{"compound": "monoclinic dibarium titanate", "system": "Ba 3d core electrons, reference: barium, in space group 229", "method": "DFT (r2SCAN)", "core-level-to-VBM binding energy difference [eV]": 777.99, "chemical shift of the core level [eV]": -2.51, "initial-state contribution to the core-level shift [eV]": -4.45, "final-state relaxation component of ΔBE [eV]": 1.94}